- monoclinic As$_{2}$Te$_{3}$, $\mathrm{Sn_{As}}$, atomic position 4i: 0.29, 0, 0.86: HSE06 hybrid DFT zero-phonon line for hole capture in charge state -1 0.48 eV, d$_{FC}$ (hole capture, initial charge state -1) 0.11 eV, emission peak energy for radiative hole capture in charge state -1 0.38 eV, full width at half maximum of the emission band at 300 K for hole capture at charge -1 0.18 eV
- (01-12)-oriented KTe$_{3}$O$_{6}$F surface in R-3, #148, Te termination above O: r2SCAN meta-GGA outward relaxation of surface Te atoms relative to the slab center -0.27 Å
- CsRb3O4 in C2: r2SCAN meta-GGA mean electronic dielectric constant ε$_{∞}$ 2.727, n$_{∞}$ (orientational average) 1.651
- W$_{3}$Ta in Pm-3n, #223: revTPSS D(E) averaged from about 0.2 eV below to about 0.2 eV above E$_{F}$ 0.719 states/eV per atom
- Mg$_{7}$CrTa$_{16}$O$_{48}$ in Fmmm, #69: DFT (PBEsol) ΔE$_{f}$ -2.88 eV atom⁻¹
- Pm-3m FeCo(110) on P42/mnm GeO2(110): r2SCAN+rVV10 shortest nearest-neighbour distance across the interface 1.95 Å, interface dipole (ID) -1.32 eV
- BaMnF4 in Cmc21: RPBE calculated lowest direct bandgap 3.07 eV
- EuRu4Sb12 in Im-3: r2SCAN meta-GGA (remark: metallic, and in good metals electrons carry most of the heat) Pugh's ductility index (B/G) 1.99, speed of sound (longitudinal) 4.54 km s⁻¹, shear wave velocity 2.49 km s⁻¹, average speed of sound 2.77 km s⁻¹, θ$_{D}$ 286 K, κ$_{min}$ 0.64 W/mK [experiment: Debye temperature = 262 K (filled skutterudite, single crystal, calorimetric, with separate Einstein mode)]
- CsY3ThCoNi2C9 in Pmn21: r2SCAN meta-GGA theoretical density 5.91 g/cm3, ΔE vs. competing phases 72 meV/atom, energy of cohesion 6.27 eV atom⁻¹, total density of states (TDOS) at E$_{F}$ 0.22 per eV per atom
- Y$_{2}$CuSn$_{2}$ in C2/m, #12: r2SCAN meta-GGA elastic stiffness constant C$_{44}$ 56.7 GPa, elastic stiffness constant C$_{55}$ 35.9 GPa, elastic stiffness constant C$_{66}$ 45.4 GPa, elastic stiffness constant C$_{15}$ -7.1 GPa, elastic stiffness constant C$_{25}$ 10.2 GPa, elastic stiffness constant C$_{35}$ -1.6 GPa
- crystalline TaWC2 on amorphous Al2O3 with 4.5 O/nm² between them: r2SCAN meta-GGA (remark: a learned potential made the glass; this method failed its lab check) effective metal work function 4.321 eV
- FeNi$_{2}$Au in P-1, #2: r2SCAN meta-GGA theoretical density 12.09 g/cm3, ΔE vs. competing phases 39 meV/atom, energy of cohesion 4.40 eV atom⁻¹, total density of states (TDOS) at E$_{F}$ 0.51 per eV per atom
- Ti$_{5}$Sn$_{2}$N$_{3}$ in R-3m, #166: r2SCAN meta-GGA number of 3d electrons per titanium atom in filled states 2.7, Ti 3d-band center vs. E$_{F}$ (occupied states) -2.90 eV, number of 5s electrons per tin atom in filled states 1.4, Sn 5s-band center vs. E$_{F}$ (occupied states) -8.14 eV, number of 5p electrons per tin atom in filled states 2.9, Sn 5p-band center vs. E$_{F}$ (occupied states) -4.10 eV
- cubic perovskite BaZrO$_{3}$, $\mathrm{Al_{Zr}}$, optimal growth conditions for forming the defect: r2SCAN with HSE06 band edges formation energy in the +1 charge state with the Fermi level at the valence band maximum 0.99 eV, formation energy in the 0 charge state with the Fermi level at the valence band maximum 1.78 eV, formation energy in the -1 charge state with the Fermi level at the valence band maximum 2.69 eV
- BeZnSi$_{2}$As$_{4}$ in I-4, #82: r2SCAN meta-GGA elastic stiffness constant C$_{11}$ 133 GPa, elastic stiffness constant C$_{12}$ 52.1 GPa, elastic stiffness constant C$_{13}$ 54.7 GPa, elastic stiffness constant C$_{33}$ 134 GPa, elastic stiffness constant C$_{44}$ 70.0 GPa, elastic stiffness constant C$_{66}$ 68.2 GPa
- Al0.125Ga0.875As0.8125P0.1875/In0.1875Ga0.8125As on GaAs(001): HSE06+SOC conduction band offset ΔE$_{c}$ (positive if lower in the first layer) -0.355 eV, valence band offset ΔE$_{v}$ (positive if lower in the second layer) -0.207 eV, calculated E$_{g}$(first layer) 1.60 eV, calculated E$_{g}$(second layer) 1.03 eV